Computed values

Cd3SeTe2 (space group No. 164) by DFT-PBEsol -> unit cell volume 152.8 Å³, number of formula units Z 1
Ba8Ga7 (space group No. 198) by DFT-r2SCAN -> unit cell volume (60 atoms) 2206 Å³
As2BaSb (space group No. 12) by PET-OMAD-S (machine-learned potential) -> unit cell volume 462.7 Å³, number of formula units Z 4, volume per atom 28.92 Å³
Au2Cs3I (space group No. 15) by SevenNet-l3i5 (machine-learned potential) -> unit cell volume 1280 Å³, number of atoms in the cell 24
Ac2O3 (actinium sesquioxide) (space group No. 63) by DFT-r2SCAN -> unit cell volume 1840 Å³, number of formula units Z 20
CaY2O4 (space group Fd-3m) by CAM-B3LYP -> unit cell volume 888.2 Å³, number of atoms in the cell 56, volume per atom 15.86 Å³
TaGeW2Si2 (space group Amm2) by PET-OMat-S (machine-learned potential) -> unit cell volume 183.9 Å³, number of atoms in the cell 12, volume per atom 15.32 Å³
Bi6O8S (space group No. 148) by optPBE-vdW -> unit cell volume (hexagonal axes, 45 atoms) 827.6 Å³
ClTeZn (space group No. 11) by DFT (LDA) -> unit cell volume (Z = 2) 155.7 Å³
MoPtGe (space group P21/m) by DFT-HSE06 -> unit cell volume (Z = 2) 91.31 Å³
Au3Yb7 (space group No. 186) by DFT-r2SCAN -> unit cell volume (20 atoms) 568.4 Å³, volume per atom 28.42 Å³
Y2TeI (space group R-3m) by r2SCAN+rVV10 -> unit cell volume (hexagonal axes, Z = 3) 363.4 Å³